| Compound | Space group | System | experimental value | Theory | Remark | Result |
|---|---|---|---|---|---|---|
| Cr$_4$LiSe$_5$ (001) | I4/m, No. 87 | - | - | r2SCAN+rVV10 | - | surface energy 0.6 J/m² |
| tetragonal LaOCl | - | T/K = 600 | - | r²SCAN | - | lattice thermal conductivity 2.6 W/(m K); isotopically pure lattice thermal conductivity 2.6 W/(m K); lattice thermal conductivity in 100 nm grains 2.3 W/(m K); lattice thermal diffusivity 1.3 mm²/s; isochoric heat capacity 2.04 MJ/(m³ K); heat capacity weighted anharmonic linewidth percent of frequency 4.4 |
| Cd3ZnSe4 | P-43m | (110) surface | - | r2SCAN+rVV10 | - | surface energy 0.5 J/m² |
| Al$_3$Ti (118) | I4/mmm, No. 139 | terminated by Al3Ti over Al3Ti | - | r²SCAN | - | tensile surface stress averaged over directions 1.9 N/m |
| TaNb4Sb2 | I4/mmm | - | - | r2SCAN+rVV10, from the Fermi surface | - | mean plasma frequency 4.54 eV |
| TlAsF$_6$ | R$\bar{3}$, No. 148 | - | - | r2SCAN + spin-orbit coupling | - | valence spin splitting 0.00 meV; valence spin splitting coefficient α 0.00 eV Å; conduction spin splitting 0.00 meV; conduction spin splitting coefficient α 0.00 eV Å |
| YMgRhSi2 | C2/m | - | - | r²SCAN | - | field gradient Vzz (Y) 3.43 ×10²¹ V/m²; field gradient's asymmetry (Y) 0.75; field gradient Vzz (Mg) -1.09 ×10²¹ V/m²; field gradient's asymmetry (Mg) 0.18; quadrupole coupling size (Mg) 5.22 MHz; highest NQR line (Mg) 1.56 MHz |
| C$_3$H$_8$N$_2$S$_2$ | P2$_1$/c, No. 14 | - | - | r2SCAN+rVV10 | - | electrons per atom (filled shells, S 3p) 4.5; band centre from the valence band top (filled shells, S 3p) -1.50 eV |
| Ca2Pt5AuAl4 | Cmmm | +0.75% uniaxial strain along [001] | - | HSE12 | doubtful | density of states within about 0.4 eV of the Fermi level 0.235 states/eV per atom |
| C7H7N5O3 | P-1 | - | - | r2SCAN+rVV10 shifted to the HSE06 gap | - | onset of direct absorption at 1 per μm 4.16 eV; theoretical onset above band gap 0.09 eV; onset of direct absorption at 10 per μm 4.45 eV; direct absorption at 589 nm 0.00 per μm; efficiency of an ideal solar cell 0.5 μm thick by direct absorption 0.0 % |
| BaAuSn2As | Cmcm | - | - | r2SCAN+rVV10 | - | width of hyperbolic range 0.00 eV; mean interband ε2 from 800 to 2500 nm 39 |
| Ga$_5$Zn$_2$ | R$\bar{3}$m, No. 166 | - | - | r²SCAN | - | states at the Fermi level 0.34 per eV per atom |
| trigonal Sb$_2$Te(0001) on a face-centered cubic Rh(110) substrate | - | - | - | r2SCAN+rVV10 | - | work of separation 2.82 J/m²; shortest distance across 2.59 Å; contact potential -0.140 eV |
| bismuthinite (Bi$_2$S$_3$) | Pnma, No. 62 | - | formation enthalpy = -143.1 kJ/mol (bismuthinite) | RPBE | it relaxed far from the starting structure | formation energy -0.3 eV per atom |
| ZrHfC | C2/m, No. 12 | - | - | r²SCAN | - | bulk modulus 130 GPa |
| Ti2Rh3Cu | - | (10-10) film, about 7 Å thick ({211} on the underlying cubic axes), with Mn for the outermost Cu | - | HSEsol | - | net magnetic moment 0.3 μB per atom |